Computed values

W$_{3}$VSe$_{8}$ (P-6m2, hexagonal), -1.6% equibiaxial strain in (10-10) | HSE06+D3(BJ) | maximum local spin moment 1.255 μB
C2H12Br4HgN6 (C2/c) | r2SCAN+rVV10 | quadrupole asymmetry parameter for carbon 0.06
Nb5Se2S2 (C2/m) | r2SCAN meta-GGA | first-neighbor distance r(Nb–S) 2.48 Å | first-neighbor distance r(Nb–Se) 2.63 Å
Fr$_{2}$KI$_{3}$ (P-3m1, trigonal), P3m1-ordered, unlike-pair fraction 17% | CAM-B3LYP | calculated band gap 7.03 eV
Pr2NiCoO6 (R-3) | r2SCAN+U | atomic volume 11.3 Å³/atom
half-Heusler HoPdBi, p-type conduction | r2SCAN+SOC (remark: The undoped crystal's own electrons and holes change the coefficient by 10 μV/K or more up to 10¹⁹ per cm³ at 300 K, up to 10²⁰ at 600 K and up to 10²⁰ at 900 K, and the second set's often at heavier doping and lower temperature too. Those values, of which some even have their sign reversed, hang on the gap, and on giving electrons and holes the same relaxation time. In the DFT code and without spin-orbit coupling, HSE06 gives these bands a gap of 0.15 eV) | peak thermoelectric power factor per relaxation time at 300 K for a thermopower magnitude of 100 μV/K or more 3.0 ×10¹⁰ W/(m K² s) | peak thermoelectric power factor per relaxation time at 600 K for a thermopower magnitude of 100 μV/K or more 9.2 ×10¹⁰ W/(m K² s) | peak thermoelectric power factor per relaxation time at 900 K for a thermopower magnitude of 100 μV/K or more 16 ×10¹⁰ W/(m K² s)
C$_{8}$H$_{10}$N$_{4}$O$_{2}$ (P-1, triclinic) | HSE06 hybrid DFT | calculated minimum direct energy gap 2.55 eV | calculated band gap with SOC 2.53 eV
Cd$_{4}$Hg$_{3}$S$_{6}$Se (R3m, rhombohedral), under an applied pressure of 2 GPa | HISS+SOC | calculated band gap 0.97 eV
Y$_{6}$Mg$_{23}$Ga (Fm-3m, cubic) | r2SCAN meta-GGA | Y-site V$_{zz}$ -1.06 ×10²¹ V/m² | quadrupole asymmetry parameter for yttrium 0.00 | Ga-site V$_{zz}$ 0.00 ×10²¹ V/m²
BaRhSi$_{3}$ (I4mm, tetragonal) | SevenNet-0 (machine-learned potential) | elastic constant C$_{44}$ 26.32 GPa | Poisson's ratio ν$_{H}$ in the Hill approximation 0.380 | speed of sound (longitudinal, polycrystalline) 4.729 km/s | polycrystalline shear wave velocity 2.081 km/s | θ$_{D}$ from the mean sound velocity 258.9 K
Zr$_{2}$TiGeO$_{8}$ (I-42m, tetragonal) | r2SCAN, of the electrons alone, at long wavelengths | birefringence Δn 0.002 | RI 2.352
Ca$_{4}$PtAu$_{3}$ (Pmm2, orthorhombic) | r2SCAN meta-GGA | Ca 3d partial density of states at the Fermi level per eV per Ca atom 0.34 | Pt 5d partial density of states at the Fermi level per eV per Pt atom 0.11 | Au 5d partial density of states at the Fermi level per eV per Au atom 0.035
MnRu (Pm-3m) | r2SCAN meta-GGA | mean local plus induced spin moment per Mn atom 3.13 μB
InSiTe$_{3}$ (P-31m, trigonal), Ga on the Te site, 1-in-18 replacement | r2SCAN meta-GGA (remark: doubtful: it includes the strain energy of another functional's geometry) | substitution energy 1.77 eV
MgCo2In (Fm-3m) | HSE06 hybrid DFT | atomic volume 13.8 Å³/atom
Ca$_{3}$Ni$_{3}$PdO$_{8}$ (R-3m, rhombohedral) | r2SCAN+U | Ca-site V$_{zz}$ -2.99 ×10²¹ V/m² | quadrupole asymmetry parameter for calcium 0.22 | Ca quadrupolar coupling constant C$_{Q}$ (absolute value) 2.95 MHz | highest ν$_{NQR}$(Ca) 0.630 MHz | Ni-site V$_{zz}$ 0.61 ×10²¹ V/m² | quadrupole asymmetry parameter for nickel 0.24
Zr$_{10}$RhSnSb$_{4}$ (I422, tetragonal) | r2SCAN meta-GGA | worst-axis ρ$_{0λ}$ 44.4 ×10⁻¹⁶ Ω m²
Rb2Li3F5 (Ibam) | HSE06 hybrid DFT | calculated minimum direct energy gap 7.58 eV | calculated band gap with SOC 7.58 eV
Sc$_{6}$NiRu$_{5}$ (Immm, orthorhombic), Ru-99 Mossbauer data | r2SCAN meta-GGA | average Mössbauer isomer shift (IS) referenced to ruthenium metal -0.10 mm/s
RbBiIF$_{3}$ (C2/m, monoclinic) | r2SCAN meta-GGA | Bi quadrupolar coupling constant C$_{Q}$ (absolute value) 350 MHz | highest ν$_{NQR}$(Bi) 54.1 MHz | I-site V$_{zz}$ -5.34 ×10²¹ V/m² | quadrupole asymmetry parameter for iodine 0.59 | I quadrupolar coupling constant C$_{Q}$ (absolute value) 88.9 MHz | highest ν$_{NQR}$(I) 25.2 MHz
NiPtAg$_{2}$ (P4mm, tetragonal) | r2SCAN meta-GGA | Ni 3d partial density of states at the Fermi level per eV per Ni atom 1.34 | Pt 5d partial density of states at the Fermi level per eV per Pt atom 0.67 | Ag 4d partial density of states at the Fermi level per eV per Ag atom 0.051
Y3IrPdAl2Sn2 (Amm2), 119Sn Mössbauer spectrum | r2SCAN meta-GGA | Sn IS vs. CaSnO$_{3}$ or SnO$_{2}$ 1.80 mm/s | electric quadrupole splitting at the tin nucleus 1.18 mm/s | Sn-site V$_{zz}$ -13.9 ×10²¹ V/m² | quadrupole asymmetry parameter for tin 0.37
Cs$_{4}$Ge$_{11}$Si$_{12}$ (Pm-3n, cubic) | r2SCAN+rVV10 | formation energy from the elements -0.01 eV/atom
Chevrel-phase PuMo6Se8 (R-3) | r2SCAN meta-GGA | ρ$_{calc}$ 7.71 g/cm³
Na6PdAu2 (R-3m) | r2SCAN meta-GGA | avg. Bader vol. (Na) 11.5 Å3 | avg. Bader vol. (Pd) 39.6 Å3 | avg. Bader vol. (Au) 53.0 Å3
Ca$_{2}$FeN$_{3}$ (C2/c, monoclinic) | r2SCAN meta-GGA | atomic volume 13.4 Å³/atom
C20H10BF2N3S4 (P-1), S vacancy | HSE06 hybrid DFT | (1+/0) donor level above the valence band 0.27 eV | (1+/0) donor level below the conduction band 2.13 eV
CO2-III (Cmce) | HSE06+BSE | lowest direct exciton binding energy 4.911 eV | refractive index n at 589 nm with electron-hole interaction 1.496 [experiment: CO2 (solid, Pa-3): refractive index = 1.41 (at 589 nm)]
silver nitrite (Imm2, orthorhombic) | r2SCAN+rVV10 | maximum phonon frequency 1350 cm^-1 | ω$_{LO}$,max at Γ 1350 cm^-1
LiCaNiF6 (P-31c) | r2SCAN+U | shear modulus of elasticity 32.8 GPa | modulus of elasticity 85.2 GPa | negative ratio of transverse to axial strain 0.30 | ρ$_{calc}$ 3.36 g/cm³ | bulk modulus B 70.9 GPa | universal anisotropy index A^U 1.2
V$_{2}$Cr$_{2}$GaAl (P3m1, trigonal), double counting: fixed, bands: r2scan, kelvin: 600 | r2SCAN+DMFT at 600 K with a fixed double counting, paramagnetic | DMFT gap in the paramagnetic phase 0.0 eV | DMFT persistent local moment 1.65 μB | instantaneous on-site magnetic moment m$_{inst}$ (DMFT) 2.6 μB
Zr$_{2}$Ti$_{4}$C$_{3}$S$_{3}$ (C2/c, monoclinic) | r2SCAN meta-GGA | Zr 4d partial density of states at the Fermi level per eV per Zr atom 0.29 | Ti 3d partial density of states at the Fermi level per eV per Ti atom 0.48 | C 2p partial density of states at the Fermi level per eV per C atom 0.025 | S 3p partial density of states at the Fermi level per eV per S atom 0.028